Within HSE06, monoclinic Li1 O8 Sc1 W2 (C2/c, monoclinic) (carriers: electrons) is found to have an effective mass m* of electrons along the axis of smallest mass from the HSE06 hybrid functional of 2.12 m₀, an effective mass m* of electrons along the axis of largest mass from the HSE06 hybrid functional of 6.16 m₀, an assured conduction-band density of states effective mass at the HSE06 level of 4.23 m₀, a HSE06 Fermi surface complexity factor for electrons of 1.5, an assured Fermi surface complexity factor for electrons from HSE06 of 1.5 and a smallest HSE06 direct gap between the first and second conduction bands near the band edge of 0.13 eV. Within CCSD(T) embedded in RPA+, F migration by the interstitial mechanism in BAs (zinc-blende, charge -1) (remark: The region's orbitals weren't clearly set apart from the rest in both structures, so the two regions may not be alike; this method missed its lab check) is found to have an energy barrier for migration in three dimensions of 0.85 eV. rhombohedral Au1 Cr1 S2 (R-3m, rhombohedral) was studied in r2SCAN, where its effective mass of conduction electrons within the a–b plane equals 0.75 m₀ and its electron effective mass along c equals 0.52 m₀. trigonal Cs1 I6 Np1 V1 (P312, trigonal) was studied in r2SCAN+U+rVV10, where its 300 K effective density of valence-band states NV equals 3.1e+20 cm^-3, its E(VB) − E(VB−1) in the spin channel of the valence-band maximum equals 0.00 eV and its magnitude of the VBM offset between spin channels equals 0.39 eV. Within r2SCAN+rVV10, triclinic Bi3 Ca1 (P-1, triclinic) is found to have a Bi 6s orbital occupancy per atom of 1.9, a centroid of the occupied Bi 6s PDOS (EF = 0) of -10.81 eV, a Bi 6p orbital occupancy per atom of 3.5 and a centroid of the occupied Bi 6p PDOS (EF = 0) of -2.50 eV. Within r2SCAN+rVV10, trigonal Ba2 Ca1 Te3 (P-3m1, trigonal) is found to have a F_vib including zero-point energy at 50 K of 16 meV atom⁻¹, a F_vib including zero-point energy at 100 K of 8 meV atom⁻¹, a F_vib including zero-point energy at 200 K of -22 meV atom⁻¹, a F_vib including zero-point energy at 298 K of -65 meV atom⁻¹, a F_vib including zero-point energy at 600 K of -241 meV atom⁻¹ and a F_vib including zero-point energy at 1000 K of -533 meV atom⁻¹. monoclinic Na3 O6 Pr2 Y1 (C2/c, monoclinic) was studied in r2SCAN+rVV10, where its density ρ equals 5.00 g/cm3 and its energy above the convex hull of competing phases equals 22 meV atom⁻¹. Within HSE06, monoclinic C1 Sc3 Se2 (C2/m, monoclinic) is found to have a calculated bandgap energy of 0.00 eV. monoclinic Cu2 Ga5 N1 O2 (C2/m, monoclinic) was studied in r2SCAN, where its heat of formation equals -0.75 eV atom⁻¹. N-type conduction in tetragonal C2 Mg1 (P42/mnm, tetragonal) was studied in r2SCAN+SOC, where its Seebeck coefficient at 900 K and a carrier concentration of 1e+18 cm⁻³ equals -550 μV/K, its Seebeck coefficient at 900 K and a carrier concentration of 1e+19 cm⁻³ equals -353 μV/K and its Seebeck coefficient at 900 K and a carrier concentration of 1e+20 cm⁻³ equals -168 μV/K. EuGa2Si2O8 (P-3) (at 300 K) was studied in r2SCAN, where its phonon thermal conductivity in the a direction inside one 100 nm grain equals 2.3 W/(m K), its b-axis lattice thermal conductivity of a single 100 nm grain equals 2.3 W/(m K) and its phonon thermal conductivity in the c direction inside one 100 nm grain equals 1.8 W/(m K). triclinic C7H5NO4 (P-1, triclinic) was studied in r2SCAN+rVV10, where its heat of formation equals -0.29 eV atom⁻¹. Within HSE06, orthorhombic Ag2 Cr1 F8 Ga1 (Cmmm, orthorhombic) is found to have a max. abs. magnetic moment per Cr atom (within atomic spheres) of 2.40 Bohr magnetons. Sr on Y's site in SrY2Si3O10 (P-1) (site 2i at 0.36 0.75 0.99) was studied in HSE06 (remark: further charges may be stable), where its (0/+1) CTL above the VBM equals 0.68 eV, its (0/+1) CTL below the CBM equals 6.13 eV, its (-1/0) CTL above the VBM equals 0.75 eV and its (-1/0) CTL below the CBM equals 6.06 eV. Within r2SCAN+SOC, n-type conduction in hexagonal B1 La3 O9 W1 (P63, hexagonal) (remark: The electrons are so heavy that they may hop rather than move in bands, which the calculation assumes) is found to have a maximum power factor divided by relaxation time at 300 K of 5.3 ×10¹⁰ W/(m K² s), a maximum power factor divided by relaxation time at 600 K of 6.8 ×10¹⁰ W/(m K² s) and a maximum power factor divided by relaxation time at 900 K of 6.3 ×10¹⁰ W/(m K² s). hexagonal C2 Ga1 Ge1 Nb4 (P-6m2, hexagonal) was studied in anisotropic Eliashberg theory in r2SCAN, where its r2SCAN superconducting critical temperature from the anisotropic Eliashberg equations with any spin–orbit coupling (SOC) correction applied equals 0.6 K.